When NaPd3Si2 (space group Imm2) is calculated with r²SCAN, the unit cell volume (Z = 4) is 391.9 Å³.
When CuGaSe$_{2}$ (space group P-4m2) is calculated with HSE06, the unit-cell volume is 88.44 Å³ and the number of formula units Z is 1.
When BiInO4 (space group Cmmm) is calculated with r²SCAN+rVV10, the conventional cell volume (12 atoms) is 158.9 Å³.
When huntite-type Al$_{3}$B$_{4}$O$_{12}$Tb is calculated with r²SCAN, the conventional cell volume (hexagonal axes, Z = 3) is 540.6 Å³.
When F$_{4}$FeH$_{4}$N (space group I-4c2) is calculated with r²SCAN, the unit cell volume (40 atoms) is 362.8 Å³.
When rock-salt SiC (space group Fm-3m) is calculated with PBEsol+D3(BJ), the unit cell volume is 64.79 Å³ and the number of formula units Z is 4.
We ran r²SCAN+SOC on MgMnNb$_{6}$ (space group Pm-3) and found that its cell volume is 137.2 Å³ and its number of formula units Z is 1.
When Al$_{2}$Cu$_{4}$La (space group Pnma) is calculated with r²SCAN, the cell volume is 442.1 Å³, the number of atoms in the cell is 28 and the volume per atom is 15.79 Å³.
When Ti (space group Im-3m) is calculated with revTPSS, the volume of the conventional unit cell is 33.19 Å³ and the number of atoms in the cell is 2.
When AlYZr (space group P4/nmm) is calculated with optB88-vdW, the cell volume (Z = 2) is 147.5 Å³.
We ran MS1 on CaLaIrCu (space group Amm2) and found that its unit-cell volume (8 atoms) is 188.2 Å³.
When Ni$_{5}$Ti (space group F-43m) is calculated with LDA, the unit cell volume (24 atoms) is 262.8 Å³.
We ran GGA-PBEsol on Rb2LiCrI6 (space group P-3m1) and found that its unit-cell volume (Z = 1) is 369.7 Å³.
We ran r²SCAN on OTe$_{5}$Zn$_{6}$ (space group P31m) and found that its volume of the conventional unit cell (Z = 1) is 299.3 Å³.
We ran GGA-PBE on face-centered cubic Ta and found that its unit cell volume is 75.30 Å³ and its number of atoms in the cell is 4.
When Li$_{2}$NbO$_{6}$Ta (space group R-3) is calculated with GGA-PBEsol, the conventional cell volume (hexagonal axes) is 319.4 Å³ and the number of formula units Z is 3.
We ran r²SCAN on Al$_{3}$GaRu$_{2}$ (space group C2) and found that its cell volume V (12 atoms) is 165.1 Å³ and its volume per atom is 13.76 Å³.
We ran GGA-PBEsol on AlAs$_{4}$GaIn$_{2}$ (space group Cm) and found that its volume of the conventional unit cell (16 atoms) is 404.7 Å³.
We ran SevenNet-0 (machine-learned potential) on BiF$_{5}$Pb (space group C2/c) and found that its cell volume is 605.1 Å³, its number of atoms in the cell is 28 and its volume per atom is 21.61 Å³.
We ran PET-OMat-S+D3(BJ) (machine-learned potential) on BaCl$_{2}$ (space group Pnma) and found that its unit cell volume (12 atoms) is 353.4 Å³.
We ran r²SCAN on ScAlO3 perovskite (space group Pnma) and found that its conventional cell volume (20 atoms) is 185.4 Å³.
We ran MACE-MPA-0 (machine-learned potential) on HfS$_{8}$TiZr$_{2}$ (space group P-4m2) and found that its cell volume V is 241.1 Å³ and its number of atoms in the cell is 12.
When HfP$_{2}$ (space group Pnma) is calculated with r²SCAN, the unit cell volume (12 atoms) is 196.8 Å³.
When hcp Ir is calculated with GFN1-xTB (tight binding), the volume of the unit cell is 30.79 Å³ and the number of atoms in the cell is 2.